First-principles data

Formula, Space group, System, experiment, Theory, Remark, Result
Ti₅TaOs₄, P4/mmm, -, -, "r2SCAN+DMFT at 600 K with a fixed double counting, paramagnetic", -, DMFT bandgap Eg in the PM phase 0.0 eV; mass renormalisation factor within DMFT 1.06; γ_DMFT per f.u. 10.2 mJ/(mol K²); DMFT local moment μ_loc (instantaneous) 1.559 μ_B; local magnetic moment at long times in dynamical mean-field theory 0.05 μ_B
SrPd₃Sn, Imma, -, -, r2SCAN, -, number of electrons in occupied 4d states per Pd atom 9.5; barycentre of the filled part of the Pd 4d band referenced to the Fermi energy -2.78 eV; number of electrons in occupied 5s states per Sn atom 1.4; barycentre of the filled part of the Sn 5s band referenced to the Fermi energy -7.94 eV; number of electrons in occupied 5p states per Sn atom 2.9; barycentre of the filled part of the Sn 5p band referenced to the Fermi energy -2.94 eV
A-La₂O₃, -, F-vacancy pair (F_O–V_La), -, r2SCAN, the host may rearrange around F_O–v_La(0); F_O–v_La can rearrange into a lower defect, E(0/2-) - E_VBM 0.60 eV
wurtzite AlN, P63mc, Ca on Al's site next to O on N's site, -, r2SCAN, at or just beyond a band edge in HSE06, E(0/2-) - E_VBM 5.24 eV
Ge(100) on NaCl(100), -, -, -, r2SCAN+rVV10, -, work of interfacial separation 0.347 J m⁻²; d_min (film–substrate) 2.97 Å; interface dipole potential 1.48 eV
Fe₂Ni, Cmcm, -, -, r2SCAN, -, reflectivity (450 nm) 56 %; reflectivity (550 nm) 59 %; reflectivity (633 nm) 57 %; reflectivity (650 nm) 58 %
CdPtSn₂O₆, Cmmm, uniaxial [001] strain of -0.75%, -, HSE06, doubtful, calculated lowest direct bandgap 1.554 eV
InTi₂Cl₈, C2/m, -, -, r2SCAN+U+rVV10 shifted to the HSE06 gap, -, high-frequency dielectric constant 18.0; n(589 nm) 1.94; long-wavelength birefringence 4.908; optical birefringence at 589 nm 0.368; direct-transition absorption onset at α = 1 × 10⁴ cm⁻¹ 0.30 eV; calculated absorption onset energy minus bandgap 0.00 eV
Ca₂MnI₆, P-31m, -, -, LDA, -, C33 28.11 GPa; C44 7.41 GPa; Poisson's ratio νH in the Hill approximation 0.280
CsMnF₄, P4/n, at T = 300 K, -, r2SCAN+U, -, grain-interior phonon thermal conductivity parallel to a at 100 nm grain size 1.1 W/(m K); κL ∥ b (within one 100 nm grain) 1.1 W/(m K); c-axis lattice thermal conductivity of a single 100 nm grain 0.54 W/(m K)
Zr₄GeN₂, Cmcm, (130)-oriented surface, -, r2SCAN, -, surface formation energy 1.51 J m⁻²
PaPo₂, Immm, -, -, r2SCAN+rVV10, -, magnetic moment 0.00 μB/atom
Co6ZnP4, P-6m2, -, -, r2SCAN, "metallic, and in good metals electrons carry most of the heat", K/μ 2.66; longitudinal sound velocity 6.66 km/s; S-wave velocity VS 3.33 km/s; vm 3.74 km/s; Debye temperature θD 500 K; κ_min 1.5 W/(m K)
alpha′-P₄Se₃, -, -, -, r2SCAN+rVV10, -, mass density 3.22 g/cm³; formation energy with respect to competing phases 21 meV per atom; cohesive energy 3.23 eV atom⁻¹
SrCdMnF₆, P4₂nm, -, -, r2SCAN+U, -, effective density of states in the valence band at room temperature 1.1e+21 cm^-3; energy separation to the next valence band of the same spin 0.00 eV; absolute energy difference between the majority- and minority-spin VBMs 2.60 eV
Mg₂Pt₅Si, Pbam, -, -, r2SCAN, -, volume 14.7 Å^3/atom
CoGe2, Pnnm, -, "CoGe2 (phase not stated): band gap 0 eV (metallic, no gap)", HSE06, -, calculated bandgap energy 0.00 eV
MgVN₂, R-3m, ferromagnetic (11-20) sheets with alternating magnetization, -, HSE06, -, magnetic moment 0.00 μB/atom
"Fm-3m LiBr(100) on I-42d CuGaSe2(110), fit 2", -, -, -, r2SCAN+rVV10, -, work of interfacial separation 0.281 J m⁻²; d_min (film–substrate) 2.62 Å; interface dipole potential -0.502 eV
Ti₂VRuN₄, P-6m2, -, -, PET-OMat-S (machine-learned potential), -, lowest zone-center optical phonon frequency (negative if imaginary) -136.9 cm⁻¹
HfRuAl, P-62m, -, -, r2SCAN, -, absolute value of eQV_zz/h at the aluminum nucleus 4.81 MHz; max. NQR freq. (Al) 1.31 MHz
MgAlCm₃S₇, P6₃, -, -, r2SCAN, -, shortest Al–S bond length 2.23 Å; shortest Mg–S bond length 2.54 Å; minimum Cm–S interatomic distance 2.80 Å
SrAg₂NpBr₈, P-1, -, -, r2SCAN+U, -, magnetic moment 0.00 μB/atom
GaAl₂Te₃, C2/m, -, -, r2SCAN+rVV10, -, mh* (3° from a) 0.34 mₑ; hole mass along the b-axis 1.1 mₑ; hole effective mass at 3° from the normal to the ab plane 1.6 mₑ
MgScHfFe, P4mm, "(110)-oriented surface, 8.6 Å thin film", -, r2SCAN, -, surface formation energy 1.43 J m⁻²
"Sb-Se-Te-Ge glass (27 at.% Se, 25 at.% Te and 13 at.% Ge, balance Sb)", -, -, -, r2SCAN with HSE06's shift, "a learned potential made the glass; this method failed a lab check: Tauc gap, between like materials", calculated Tauc optical gap 0.739 eV
TlCdIBr2, P21/m, -, -, r2SCAN+rVV10 shifted to the HSE06 gap, -, index of refraction for b-polarized light (589 nm) 2.19; 589 nm refractive index for polarization 19° off the c-axis 2.20; refractive index n at 11° from [100] (λ = 589 nm) 2.26
Mn2NbAl, P4/mmm, -, -, r2SCAN, -, Mn 3d partial density of states at the Fermi level per eV per Mn atom 0.55; Nb 4d partial density of states at the Fermi level per eV per Nb atom 0.51; Al 3p partial density of states at the Fermi level per eV per Al atom 0.19
Y₅Ag₃, P4/mmm, -, -, r2SCAN, -, Y 4d partial density of states at the Fermi level per eV per Y atom 0.73; Ag 4d partial density of states at the Fermi level per eV per Ag atom 0.047
Cu2MgSiSe2S2, Fmm2, "(112) surface, ending in Cu2SeS over MgSiSeS, from the bulk band edges", -, HSE06, -, surface IP 6.09 eV
Cd₅MgS₃Se₃, P3m1, -, -, PBEsol, -, heat of formation -0.70 eV atom⁻¹
Ti₂RhPtGa₂, P-6m2, -, -, r2SCAN, -, Ti 3d partial density of states at the Fermi level per eV per Ti atom 1.03; Rh 4d partial density of states at the Fermi level per eV per Rh atom 0.43; Pt 5d partial density of states at the Fermi level per eV per Pt atom 0.28; Ga 4s partial density of states at the Fermi level per eV per Ga atom 0.048; Ga 4p partial density of states at the Fermi level per eV per Ga atom 0.30